Simulation summary

r2SCAN gives Nb₄FeOs₃Sb₄ (space group #215) a rigidity modulus of 81 GPa and a tensile modulus of 212 GPa.
r²SCAN+U predicts that Sr₅Cr₅O₁₄ (space group #166) has a rigidity modulus of 68 GPa.
In the lab, TiCr2 (C14, P63/mmc) shows a bulk modulus of 159 GPa. r2SCAN gives TiCr2 (space group Fd-3m) a rigidity modulus of 79.5 GPa, a tensile modulus of 212 GPa, a Poisson ratio of 0.33, a density of 6.35 g/cm^3, an inverse volume compressibility of 213 GPa and an elastic anisotropy index Aᵁ of 0.09.
r2SCAN gives PtSnO₄ (space group #65) a rigidity modulus of 74.6 GPa, a tensile modulus of 202 GPa, a Poisson ratio of 0.35, a density of 9.09 g/cm^3, an inverse volume compressibility of 223 GPa and an elastic anisotropy index Aᵁ of 12.
r2SCAN gives Fe₂AgAl₃ (space group #123) a rigidity modulus of 70.3 GPa, a tensile modulus of 176 GPa, a Poisson ratio of 0.25, a density of 6.20 g/cm^3, an inverse volume compressibility of 116 GPa and an elastic anisotropy index Aᵁ of 0.70.
r2SCAN predicts that Y₂Sc₂Si₂N (space group #139) has a rigidity modulus of 67.8 GPa, a tensile modulus of 166 GPa, a Poisson ratio of 0.23, a density of 4.06 g/cm^3, an inverse volume compressibility of 101 GPa and an elastic anisotropy index Aᵁ of 0.28.
r2SCAN gives Sc3Co2Si4 (space group C2/m) a rigidity modulus of 84.6 GPa, a tensile modulus of 209 GPa, a Poisson ratio of 0.24, a density of 4.41 g/cm^3, an inverse volume compressibility of 132 GPa and an elastic anisotropy index Aᵁ of 0.49.
r2SCAN predicts that MnIr₃ (space group #139) has a rigidity modulus of 168 GPa, a tensile modulus of 421 GPa, a Poisson ratio of 0.26, a density of 18.8 g/cm^3, an inverse volume compressibility of 289 GPa and an elastic anisotropy index Aᵁ of 0.41.